trigonal Cd$_{6}$SSe$_{5}$ (space group P3m1) | Stillinger-Weber (force field) | volume of the unit cell: 326.3 Å³ | number of atoms in the cell: 12
orthorhombic yttrium indium nitride (YIn$_{4}$N$_{5}$) (space group Pnma) | r2SCAN meta-GGA | volume of the unit cell: 626.0 Å³ | number of formula units Z: 4 | volume per atom: 15.65 Å³
α-quartz-type AlPO$_{4}$ | GGA-PBE | volume of the unit cell: 247.3 Å³ | number of atoms in the cell: 18
rhombohedral calcium iron oxide (CaFeO$_{3}$) (space group R$\bar{3}$c) | r2SCAN+U | volume of the unit cell (hexagonal axes, Z = 6): 321.6 Å³
trigonal Ga$_{3}$N$_{2}$As (space group P3m1) | GGA-PBEsol | volume of the unit cell: 89.62 Å³ | number of atoms in the cell: 6 | volume per atom: 14.94 Å³
monoclinic Y$_{6}$In$_{3}$PN$_{2}$ (space group C2/m) | HSE12s | volume of the unit cell (Z = 2): 545.4 Å³ | volume per atom: 22.72 Å³
rhombohedral In$_{5}$PAs$_{3}$Sb (space group R3m) | GGA-PBEsol | volume of the unit cell (hexagonal axes): 865.8 Å³ | number of formula units Z: 3 | volume per atom: 28.86 Å³
LiNbO3-type ZnGeO3 (space group R3c) | TPSS | volume of the unit cell (hexagonal axes, Z = 6): 295.0 Å³
Ra6Mg19Al4 (space group F-43m) | r2SCAN meta-GGA | volume of the unit cell: 3431 Å³ | number of atoms in the cell: 116
tetragonal Nb-V-Ga-Sn compound NbV$_{4}$GaSn$_{2}$ (space group I4/mcm) | GGA-PBE | volume of the unit cell: 525.8 Å³ | number of formula units Z: 4
monoclinic Cu$_{4}$AlGa$_{2}$BS$_{8}$ (space group C2) | HSE06 hybrid DFT | volume of the unit cell: 563.4 Å³ | number of atoms in the cell: 32
tetragonal thorium cobalt silicide (ThCoSi$_{3}$) (space group I4mm) | r2SCAN meta-GGA | volume of the unit cell: 163.2 Å³ | number of atoms in the cell: 10
2H-LiTaS$_{2}$ | GGA-PBEsol | volume of the unit cell: 123.0 Å³ | number of formula units Z: 2
YCo3 (space group C2/m) | r2SCAN meta-GGA | volume of the unit cell (Z = 6): 353.8 Å³ | volume per atom: 14.74 Å³
tetragonal Fe-Co-Ga compound Fe$_{4}$CoGa$_{5}$ (space group P4/mmm) | GGA-PBEsol | volume of the unit cell: 115.9 Å³ | number of formula units Z: 1
hexagonal tantalum tungsten niobium phosphide (TaW$_{2}$NbP$_{4}$) (space group P$\bar{6}$m2) | r2SCAN meta-GGA | volume of the unit cell: 120.9 Å³ | number of formula units Z: 1
rhombohedral Mg$_{2}$TiGeO$_{6}$ (space group R3) | SevenNet-l3i5 (machine-learned potential) | volume of the unit cell (hexagonal axes): 309.9 Å³ | number of formula units Z: 3
Heusler Co2FeGe (space group Fm-3m) | revPBE+D3 | volume of the unit cell (16 atoms): 181.3 Å³
tetragonal Ta-Mo compound TaMo$_{7}$ (space group P4/mmm) | r2SCAN meta-GGA | volume of the unit cell (8 atoms): 127.2 Å³
trigonal vanadium sulfide (VS$_{2}$) (space group P$\bar{3}$m1) | vdW-DF-cx | volume of the unit cell: 49.67 Å³ | number of atoms in the cell: 3 | volume per atom: 16.56 Å³
tetragonal lead manganese oxide (Pb$_{2}$MnO$_{4}$) (space group P$\bar{4}$2$_{1}$c) | rev-vdW-DF2 | volume of the unit cell: 854.0 Å³ | number of formula units Z: 8
rhombohedral U-Mo-Ir compound UMo$_{4}$Ir$_{15}$ (space group R$\bar{3}$m) | r2SCAN meta-GGA | volume of the unit cell (hexagonal axes): 886.8 Å³ | number of atoms in the cell: 60
tetragonal Ta-Ru-Al compound TaRu$_{2}$Al (space group P4/mmm) | GGA-PBEsol | volume of the unit cell: 57.51 Å³ | number of atoms in the cell: 4
delafossite InCuO$_{2}$ (space group R$\bar{3}$m) | DFT-LDA | volume of the unit cell (hexagonal axes, 12 atoms): 161.4 Å³
monoclinic YAgGe$_{2}$S$_{6}$ (space group C2/c) | r2SCAN meta-GGA | volume of the unit cell (Z = 4): 924.4 Å³
tetragonal Hf$_{2}$Cu$_{2}$AlSiAs$_{2}$ (space group P$\bar{4}$m2) | PET-OMat-S (machine-learned potential) | volume of the unit cell: 130.5 Å³ | number of formula units Z: 1
trigonal strontium magnesium zinc silicide (SrMgZn$_{2}$Si$_{2}$) (space group P$\bar{3}$m1) | GGA-PBEsol | volume of the unit cell (6 atoms): 116.9 Å³ | volume per atom: 19.48 Å³
monoclinic indium gallium aluminum arsenide (In$_{3}$GaAl$_{2}$As$_{6}$) (space group Cm) | PET-OMAD-S (machine-learned potential) | volume of the unit cell (Z = 2): 609.6 Å³
cubic SiP (space group Fm$\bar{3}$m) | r2SCAN meta-GGA | volume of the unit cell: 121.9 Å³ | number of formula units Z: 4
NaBa4TlN2 (space group #38) | r2SCAN+rVV10 | volume of the unit cell: 497.9 Å³ | number of formula units Z: 2
triclinic C$_{12}$H$_{7}$ClFN$_{3}$ (space group P$\bar{1}$) | r2SCAN+rVV10 | volume of the unit cell (48 atoms): 498.2 Å³
Mn3Co2Ni (space group P4/mmm) | GGA-PBE | volume of the unit cell: 71.63 Å³ | number of atoms in the cell: 6 | volume per atom: 11.94 Å³